Simulation summary

formula & space group & functional & result & measured \\
\hline
Cs2SiF6 & Fm-3m & GGA-PBEsol & lowest optical phonon at the zone centre (negative if imaginary) 63.09 cm⁻¹ & - \\
double perovskite Cl₆Cs₂CuSb & - & HSE06 & calculated least direct gap 2.83 eV; calculated band gap with spin-orbit coupling 1.62 eV; calculated least direct gap with spin-orbit coupling 2.63 eV & Cl6Cs2CuSb (double perovskite, Fm-3m): optical gap 1.5 eV (film, 298 K, direct, UV-Vis Tauc plot) \\